DFT results

Q: What does PBEsol give for CoB (Pm-3m, no. 221)?
A: The volume of the conventional unit cell is 14.83 Å³ and the number of formula units Z is 1.

Task: estimate the r2SCAN result for BaSnBi2 (Cmcm).
Answer: volume of the conventional unit cell (16 atoms) 565.4 Å³

Task: estimate the r2SCAN result for cotunnite-type SrH2 (Pnma, no. 62).
Answer: volume of the conventional unit cell (Z = 4) 178.1 Å³

Q: What does PET-OMat-S (machine-learned potential) give for Mg4CuZn (I422)?
A: The volume of the conventional unit cell (12 atoms) is 226.8 Å³ and the volume per atom is 18.90 Å³.

Q: What does rev-vdW-DF2 give for LuSbSe (I4/mmm)?
A: The volume of the conventional unit cell is 297.2 Å³ and the number of formula units Z is 4.

Q: What does r2SCAN give for Hg3ZnS2Te2 (Pmm2) (remark: doubtful)?
A: The volume of the conventional unit cell (8 atoms) is 229.9 Å³.

Q: What does r2SCAN give for HoMo15C8 (P1)?
A: The volume of the conventional unit cell is 306.2 Å³ and the number of atoms in the cell is 24.

Task: estimate the B3LYP result for La2O2(SO4) (C2/c, no. 15).
Answer: volume of the conventional unit cell 510.8 Å³ and number of formula units Z 4

Task: estimate the revPBE result for Mg4SnGe (P4/mmm).
Answer: volume of the conventional unit cell 148.0 Å³, number of atoms in the cell 6 and volume per atom 24.66 Å³

Task: estimate the PBEsol result for Co2Zn2Ni3 (R3m, no. 160).
Answer: volume of the conventional unit cell (hexagonal axes, 21 atoms) 235.0 Å³ and volume per atom 11.19 Å³

Q: What does r2SCAN give for BaAs2O6 (P-31m, no. 162)?
A: The volume of the conventional unit cell (9 atoms) is 122.0 Å³.

Q: What does PBE give for Ta3Al5 (P4/mmm, no. 123)?
A: The volume of the conventional unit cell is 131.6 Å³, the number of atoms in the cell is 8 and the volume per atom is 16.45 Å³.

Task: estimate the PBEsol result for Cu4In3AlO8 (P2/m, no. 10).
Answer: volume of the conventional unit cell 203.4 Å³ and number of formula units Z 1

Q: What does r2SCAN+D3(BJ) give for ZrPt4S4Se6 (P3m1)?
A: The volume of the conventional unit cell is 313.0 Å³, the number of formula units Z is 1 and the volume per atom is 20.87 Å³.

Task: estimate the PET-OMAD-S (machine-learned potential) result for In2Ga3Al3N8 (Pm, no. 6).
Answer: volume of the conventional unit cell 192.3 Å³, number of formula units Z 1 and volume per atom 12.02 Å³

Q: What does r2SCAN+rVV10 give for Mg5Ni (P4/mmm, no. 123)?
A: The volume of the conventional unit cell (6 atoms) is 115.5 Å³ and the volume per atom is 19.24 Å³.

Q: What does LDA give for Ga4Al2PSb5 (P3m1, no. 156)?
A: The volume of the conventional unit cell (Z = 1) is 319.4 Å³.

Task: estimate the PET-MAD-S 1.6 (machine-learned potential) result for CdZnMoWO8 (P2, no. 3).
Answer: volume of the conventional unit cell 140.5 Å³, number of formula units Z 1 and volume per atom 11.70 Å³

Task: estimate the MACE-MPA-0 (machine-learned potential) result for TaP (P63/mmc, no. 194).
Answer: volume of the conventional unit cell (4 atoms) 61.21 Å³

Task: estimate the r2SCAN result for Y6TeO12 (R-3, no. 148).
Answer: volume of the conventional unit cell (hexagonal axes, Z = 3) 774.1 Å³

Task: estimate the MACE-MPA-0 (machine-learned potential) result for Zn2ScAl3O8 (R-3m).
Answer: volume of the conventional unit cell (hexagonal axes, Z = 3) 436.3 Å³ and volume per atom 10.39 Å³

Task: estimate the r2SCAN+rVV10 result for Pb2ZrO5 (P21/c, no. 14).
Answer: volume of the conventional unit cell (32 atoms) 452.5 Å³

Q: What does r2SCAN+rVV10 give for Rb2Sb4S7 (P21/c, no. 14)?
A: The volume of the conventional unit cell (Z = 2) is 731.9 Å³ and the volume per atom is 28.15 Å³.

Q: What does r2SCAN give for Ca2YRuO6 (Cmc21, no. 36)?
A: The volume of the conventional unit cell is 552.4 Å³, the number of formula units Z is 4 and the volume per atom is 13.81 Å³.

Q: What does r2SCAN give for Y6CrGe (Pmmn)?
A: The volume of the conventional unit cell (Z = 2) is 466.6 Å³.

Q: What does PBE give for Cu2As (P4/nmm)?
A: The volume of the conventional unit cell is 86.64 Å³ and the number of atoms in the cell is 6.

Q: What does SevenNet-0 (machine-learned potential) give for CuAlO2 (P3m1, no. 156)?
A: The volume of the conventional unit cell is 45.18 Å³ and the number of atoms in the cell is 4.

Task: estimate the r2SCAN result for YPd8Cu4 (I4/mmm).
Answer: volume of the conventional unit cell (Z = 2) 386.6 Å³

Q: What does PBEsol give for Ag2CdSnSTe3 (Cm)?
A: The volume of the conventional unit cell (Z = 2) is 483.9 Å³.

Task: estimate the PET-OMat-S (machine-learned potential) result for Cu2Co2PtNi (P4/mmm, no. 123).
Answer: volume of the conventional unit cell (6 atoms) 72.46 Å³

Q: What does r2SCAN+U give for KLi2CeCl6 (R3, no. 146)?
A: The volume of the conventional unit cell (hexagonal axes, Z = 3) is 756.9 Å³.

Task: estimate the PBEsol result for MgAgAs-type ScAuSn.
Answer: volume of the conventional unit cell 264.7 Å³ and number of atoms in the cell 12